Calculated properties

Within r2SCAN+rVV10, C8H14I2N2 (Cmce, no. 64) is found to have a convex hull distance ΔE_hull of 136 meV per atom, a cohesion energy of 4.28 eV per atom, a mass per unit volume of 2.22 g cm⁻³ and a SOC-corrected formation energy of -0.167 eV per atom. Within r2SCAN+rVV10, Ba6Sb2P (P21/c, no. 14) is found to have a convex hull distance ΔE_hull of 58 meV per atom, a cohesion energy of 3.56 eV per atom, a mass per unit volume of 4.53 g cm⁻³ and a SOC-corrected formation energy of -1.060 eV per atom. Rb3ScS3 (C2/m) was studied in r2SCAN+rVV10, where its convex hull distance ΔE_hull equals 0.0 meV per atom, its cohesion energy equals 3.97 eV per atom and its mass per unit volume equals 2.83 g cm⁻³. C6H14CuO8 (P21/c, no. 14) was studied in r2SCAN+rVV10, where its convex hull distance ΔE_hull equals 179 meV per atom, its cohesion energy equals 4.32 eV per atom and its mass per unit volume equals 1.99 g cm⁻³. Within r2SCAN, CsKBi2O4 (C2, no. 5) is found to have a convex hull distance ΔE_hull of 28 meV per atom, a cohesion energy of 3.63 eV per atom, a mass per unit volume of 6.07 g cm⁻³ and a SOC-corrected formation energy of -1.359 eV per atom. TlMnF4·H2O (C2/c) was studied in r2SCAN+U, where its convex hull distance ΔE_hull equals 0.0 meV per atom, its mass per unit volume equals 5.16 g cm⁻³ and its SOC-corrected formation energy equals -2.058 eV per atom. La2CoGeO6 (P21/c, no. 14) was studied in r2SCAN+U, where its convex hull distance ΔE_hull equals 0.0 meV per atom and its mass per unit volume equals 7.00 g cm⁻³. C17H13ClCuN4O4 (P-1, no. 2) was studied in r2SCAN+rVV10, where its convex hull distance ΔE_hull equals 300 meV per atom, its cohesion energy equals 5.10 eV per atom and its mass per unit volume equals 1.81 g cm⁻³. Within r2SCAN+rVV10, Cs3GeSe3 (C2/c, no. 15) is found to have a convex hull distance ΔE_hull of 0.0 meV per atom, a cohesion energy of 3.28 eV per atom and a mass per unit volume of 4.56 g cm⁻³. NaTl2YF6 (C2/m, no. 12) was studied in r2SCAN, where its convex hull distance ΔE_hull equals 37 meV per atom, its cohesion energy equals 4.59 eV per atom, its mass per unit volume equals 6.17 g cm⁻³ and its SOC-corrected formation energy equals -3.083 eV per atom. Within r2SCAN, TbMoO4F (P21/c, no. 14) (remark: 4f levels left out) is found to have a convex hull distance ΔE_hull of 0.0 meV per atom and a mass per unit volume of 5.69 g cm⁻³. CaSb3F15 (P212121) was studied in r2SCAN, where its convex hull distance ΔE_hull equals 0.0 meV per atom, its cohesion energy equals 4.00 eV per atom, its mass per unit volume equals 3.68 g cm⁻³ and its SOC-corrected formation energy equals -2.792 eV per atom. YBi3O6 (R-3, no. 148) was studied in r2SCAN, where its convex hull distance ΔE_hull equals 88 meV per atom, its cohesion energy equals 4.66 eV per atom, its mass per unit volume equals 7.79 g cm⁻³ and its SOC-corrected formation energy equals -1.728 eV per atom. Na3ScU2N6 (C2/m, no. 12) was studied in r2SCAN, where its convex hull distance ΔE_hull equals 0.0 meV per atom, its cohesion energy equals 5.20 eV per atom, its mass per unit volume equals 6.67 g cm⁻³ and its SOC-corrected formation energy equals -1.324 eV per atom. YInBr6 (C2, no. 5) was studied in r2SCAN+rVV10, where its convex hull distance ΔE_hull equals 12 meV per atom, its cohesion energy equals 3.54 eV per atom and its mass per unit volume equals 4.35 g cm⁻³. ZnSnSbAs (Cc) was studied in r2SCAN+rVV10, where its convex hull distance ΔE_hull equals 12 meV per atom, its cohesion energy equals 2.91 eV per atom, its mass per unit volume equals 5.67 g cm⁻³ and its SOC-corrected formation energy equals -0.153 eV per atom. Within r2SCAN+U, CuNiF5 (P-1, no. 2) is found to have a convex hull distance ΔE_hull of 102 meV per atom and a mass per unit volume of 4.21 g cm⁻³. Within r2SCAN+rVV10, K4CeY3S8 (R-3m, no. 166) is found to have a convex hull distance ΔE_hull of 5 meV per atom, a cohesion energy of 5.04 eV per atom and a mass per unit volume of 3.26 g cm⁻³. Within r2SCAN+rVV10, C17H13F4NOS (P-1, no. 2) is found to have a convex hull distance ΔE_hull of 238 meV per atom, a cohesion energy of 5.08 eV per atom and a mass per unit volume of 1.67 g cm⁻³. Within r2SCAN+rVV10, KNaTiBr6 (P312, no. 149) is found to have a convex hull distance ΔE_hull of 50 meV per atom, a cohesion energy of 3.32 eV per atom and a mass per unit volume of 3.36 g cm⁻³. Cs3Y3ThTe8 (R-3m) was studied in r2SCAN+rVV10, where its convex hull distance ΔE_hull equals 2 meV per atom, its cohesion energy equals 4.40 eV per atom, its mass per unit volume equals 5.13 g cm⁻³ and its SOC-corrected formation energy equals -1.616 eV per atom. Within r2SCAN, Li6Zn3(BO3)4 (P-1, no. 2) is found to have a convex hull distance ΔE_hull of 0.0 meV per atom, a cohesion energy of 5.22 eV per atom and a mass per unit volume of 3.16 g cm⁻³. Within r2SCAN+rVV10, Rb3NaU3Se8 (C2/m, no. 12) is found to have a convex hull distance ΔE_hull of 8 meV per atom, a cohesion energy of 4.44 eV per atom, a mass per unit volume of 5.48 g cm⁻³ and a SOC-corrected formation energy of -1.562 eV per atom. BaAu2As4 (Fddd, no. 70) was studied in r2SCAN+rVV10, where its convex hull distance ΔE_hull equals 0.0 meV per atom, its cohesion energy equals 3.66 eV per atom, its mass per unit volume equals 7.91 g cm⁻³ and its SOC-corrected formation energy equals -0.494 eV per atom. Within r2SCAN, AsPO5 (C2/c, no. 15) is found to have a convex hull distance ΔE_hull of 14 meV per atom, a cohesion energy of 4.65 eV per atom and a mass per unit volume of 4.15 g cm⁻³. Fr2Rb3H5 (C2/m, no. 12) was studied in r2SCAN+rVV10, where its convex hull distance ΔE_hull equals 21 meV per atom, its mass per unit volume equals 4.02 g cm⁻³ and its SOC-corrected formation energy equals -0.239 eV per atom. Within r2SCAN+rVV10, Na8SnSb4 (Fd-3m, no. 227) is found to have a convex hull distance ΔE_hull of 0.0 meV per atom, a cohesion energy of 2.33 eV per atom, a mass per unit volume of 3.29 g cm⁻³ and a SOC-corrected formation energy of -0.509 eV per atom. Within r2SCAN+rVV10, K2CeAu2Se4 (C2/m, no. 12) is found to have a convex hull distance ΔE_hull of 57 meV per atom, a cohesion energy of 3.88 eV per atom, a mass per unit volume of 6.57 g cm⁻³ and a SOC-corrected formation energy of -1.144 eV per atom. BaAsSe2 (C2, no. 5) was studied in r2SCAN+rVV10, where its convex hull distance ΔE_hull equals 77 meV per atom, its cohesion energy equals 3.91 eV per atom and its mass per unit volume equals 4.97 g cm⁻³. VS2 (R3m, no. 160) was studied in r2SCAN+rVV10, where its convex hull distance ΔE_hull equals 13 meV per atom, its cohesion energy equals 4.75 eV per atom and its mass per unit volume equals 3.61 g cm⁻³. Within r2SCAN+rVV10, TcSO6F (P21/c, no. 14) is found to have a convex hull distance ΔE_hull of 0.0 meV per atom, a cohesion energy of 4.53 eV per atom and a mass per unit volume of 3.44 g cm⁻³. Ba(NH3)2(BH4)2 (Pnc2, no. 30) was studied in r2SCAN+rVV10, where its convex hull distance ΔE_hull equals 2 meV per atom, its cohesion energy equals 3.44 eV per atom and its mass per unit volume equals 1.84 g cm⁻³.